rev-vdW-DF2 predicts that CsCl-type thallium iodide in Pm-3m, No. 221 has a unit cell volume of 74.13 Å³ and a number of formula units Z of 1.
PBEsol gives NiAs-type VP in P63/mmc a volume of the unit cell (Z = 2) of 52.00 Å³.
PET-OMat-S (machine-learned potential) gives Pd5Sn in C2/m, No. 12 a unit cell volume (12 atoms) of 192.2 Å³.
PBEsol gives WTaRu6 in P-6m2, No. 187 a cell volume (8 atoms) of 112.8 Å³ and a volume per atom of 14.10 Å³.
MACE-MPA-0+D3(BJ) (machine-learned potential) gives InS in C2/m a volume of the conventional unit cell (Z = 4) of 216.8 Å³ and a volume per atom of 27.10 Å³.
PET-OMAD-S (machine-learned potential) predicts that TiNbAl4 in Amm2 has a unit-cell volume of 191.5 Å³ and a number of atoms in the cell of 12.
BEEF-vdW gives LaGa6Al in P4/mmm, No. 123 a volume of the conventional unit cell of 167.0 Å³, a number of formula units Z of 1 and a volume per atom of 20.88 Å³.
HSE06 predicts that LiCr3O8 in C2/m has a unit cell volume of 287.8 Å³ and a number of formula units Z of 2.
CHGNet 0.3.0 (machine-learned potential) predicts that Sc3SbIn2F14 in Imm2 has a cell volume of 628.0 Å³ and a number of formula units Z of 2.
r2SCAN gives La2CoH6 in Fm-3m a unit cell volume of 396.7 Å³ and a number of formula units Z of 4.
PBEsol gives FrAg2CuTeS in Cm, No. 8 a unit-cell volume (12 atoms) of 397.1 Å³ and a volume per atom of 33.09 Å³.
Stillinger-Weber (force field) gives Zn4Te3S in Cm, No. 8 a cell volume V of 417.5 Å³ and a number of formula units Z of 2.
PET-MAD-S 1.6 (machine-learned potential) gives W5Mo in Cmmm, No. 65 a volume of the conventional unit cell (Z = 2) of 191.0 Å³ and a volume per atom of 15.92 Å³.
r²SCAN+rVV10 gives C7H11CuI2N2 in C2/m a unit-cell volume (Z = 4) of 1071 Å³ and a volume per atom of 11.64 Å³.
r2SCAN predicts that Rb2CaO2 in Pbcn, No. 60 has a unit-cell volume of 444.0 Å³ and a number of formula units Z of 4.
PBEsol gives SbAsV2O8 in P2, No. 3 a unit-cell volume of 194.1 Å³, a number of atoms in the cell of 12 and a volume per atom of 16.17 Å³.